DFT results

1. Ag2In2TeSe3 [C2, no. 5], fluorine substitutional on selenium, site 4c at 0.25 0.27 0.74: HSE06 hybrid DFT (+1/0) donor level above the valence band 0.92 eV, (+1/0) donor level below the conduction band 0.01 eV
2. Cd3ZnTe4 [I-42m, no. 121], cerium substitutional on cadmium, site 2a at 0 0 0, in the growth that favours it most: r2SCAN+rVV10 with HSE06 band edges (remark: further charges may be stable) E_form (E_F at midgap) 1.39 eV